{"formula": "Li3LaSbP", "sg": "P2/m", "xc": "r2SCAN with independent particles and G0W0's gap, where absorption reaches 1 per μm", "remark": "by direct transitions alone, 0.43 eV above the indirect gap", "E(α = 1 μm⁻¹) [eV]": 0.99}
{"formula": "Na2CdO2", "sg": "P42/nmc", "xc": "hybrid DFT (HSE06)", "calculated direct gap Eg^dir [eV]": 2.04}
{"formula": "ZnO", "sg": "F-43m", "case": "under biaxial strain of -1% in the (001) plane", "xc": "PBEsol on HSE06 bands + SOC", "isotropic average of the electron mobility at T = 300 K [cm²/(V s)]": 307.0, "electron mobility μn (avg. in strained plane, T = 300 K) [cm²/(V s)]": 306.9, "300 K electron mobility, perpendicular to the plane of strain [cm²/(V s)]": 307.3, "expt.": "unstrained ZnO (zincite, P63mc): electron mobility = 200 cm²/(V s) (lattice mobility)"}
{"formula": "RbTl4S3", "sg": "I422", "xc": "DFT (PBEsol)", "ΔEf [eV/atom]": -0.44}
{"formula": "K2LiIrF6", "sg": "Fm-3m", "xc": "DFT (r2SCAN)", "D_calc [g cm⁻³]": 4.96, "decomposition energy ΔEd (compound minus competing phases) [meV per atom]": -6, "cohesive energy per atom [eV/atom]": 4.14}
{"formula": "NiIr5", "sg": "P-6m2", "xc": "r2SCAN+rVV10", "spin polarization of the current (negative for minority spin) [%]": 0.0, "root-mean-square Fermi speed ⟨v_F²⟩^(1/2) [10⁵ m/s]": 5.60, "minimum directional plasma frequency [eV]": 4.99, "product of bulk resistivity and electron mean free path [10⁻¹⁶ Ω m²]": 5.6, "ρλ figure of merit along the optimum axis [10⁻¹⁶ Ω m²]": 4.6, "resistivity–mean free path product along the least favorable axis [10⁻¹⁶ Ω m²]": 10.6}
{"formula": "CoPtGeSi", "sg": "Pmc21", "xc": "DFT (r2SCAN)", "density of states within about 0.2 eV of the Fermi energy [states/eV per atom]": 0.201}
{"formula": "RuAsTe", "sg": "P2_1/c", "xc": "r2SCAN+rVV10", "calculated band gap [eV]": 1.10}
{"formula": "rock-salt PbSe", "sg": "Fm-3m", "case": "-1% biaxial strain in the (111) plane", "xc": "PBE0", "calculated minimum direct band gap [eV]": 1.307, "expt.": "unstrained PbSe (rocksalt, Fm-3m): smallest direct gap = 0.29 eV (300 K, direct)"}
{"formula": "Y2ZrO5", "sg": "P-1", "xc": "DFT (r2SCAN)", "D_calc [g cm⁻³]": 5.33, "cohesive energy per atom [eV/atom]": 7.35}
{"formula": "Cr2SiO5", "sg": "I41/amd", "xc": "DFT (r2SCAN)", "D_calc [g cm⁻³]": 4.08, "decomposition energy ΔEd (compound minus competing phases) [meV per atom]": 7, "cohesive energy per atom [eV/atom]": 5.88}
{"formula": "tetragonal BaTiO3", "sg": "P4mm", "xc": "DFT (PBE)", "calculated largest Eg near the Fermi energy [eV]": 1.766, "calculated highest occupied to lowest unoccupied eigenvalue gap [eV]": 1.766, "expt.": "band gap = 3.3 eV (perovskite, approximate)"}
{"formula": "crystal of CuGaSe2 grown at anion share 1, copper share 1 and a temperature of 700 °C, with lithium doping of 10^19 per cm³", "xc": "VASP (PBEsol with hybrid band edges)", "acceptor level EA [eV]": 0.0408, "log10(compensating charge concentration [cm^-3])": 20.06, "supersaturation in energy terms [eV]": -0.545}
{"formula": "Be3P2", "sg": "I41/acd", "xc": "HSEsol", "ΔEf [eV/atom]": -0.33}
{"formula": "4H-SiC", "sg": "P63mc", "case": "+1.5% biaxial strain in the (0001) plane", "xc": "HSE06@PBE", "calculated band gap [eV]": 3.14, "expt.": "unstrained SiC (4H, P63mc): band gap = 3.26 eV (indirect)"}
{"formula": "BaCaSn", "sg": "Pnma", "xc": "hybrid DFT (HSE06)", "calculated direct gap Eg^dir [eV]": 0.69}